| Formula | Space group | Theory | Result |
|---|---|---|---|
| Ce6PuCoTl2 | Fm-3m | r²SCAN | Ce spin moment magnitude (with SOC) 0.26 μB; Co spin moment magnitude (with SOC) 0.32 μB |
| CrSnV3Te8 | R3m | r2SCAN+rVV10 | Cr spin moment magnitude (with SOC) 3.19 μB; V spin moment magnitude (with SOC) 2.01 μB; Te spin moment magnitude (with SOC) 0.13 μB; total spin moment (SOC included) 8.85 μB per formula unit |
| LiPuVF6 | P-31c | r2SCAN+U | Pu spin moment magnitude (with SOC) 4.29 μB; V spin moment magnitude (with SOC) 2.25 μB |
| Ni14RhPt | Amm2 | r²SCAN | Rh spin moment magnitude (with SOC) 0.61 μB; Pt spin moment magnitude (with SOC) 0.28 μB; total spin moment (SOC included) 11.47 μB per formula unit |
| Li3Cr2UTe6 | C2/m | r2SCAN+rVV10 | Cr spin moment magnitude (with SOC) 3.42 μB; U spin moment magnitude (with SOC) 2.31 μB; total spin moment (SOC included) 8.92 μB per formula unit |
| Pd8PtAu3 | P-1 | r²SCAN | Pd spin moment magnitude (with SOC) 0.00 μB; Pt spin moment magnitude (with SOC) 0.00 μB; total spin moment (SOC included) 0.00 μB per formula unit |
| Rb2Pu2VSe6 | C2/m | r2SCAN+rVV10 | Pu spin moment magnitude (with SOC) 4.22 μB; V spin moment magnitude (with SOC) 2.15 μB; total spin moment (SOC included) 10.74 μB per formula unit |
| Ba2Bi2CuZnF14 | C2/c | r²SCAN | Cu spin moment magnitude (with SOC) 0.77 μB; total spin moment (SOC included) 1.00 μB per formula unit |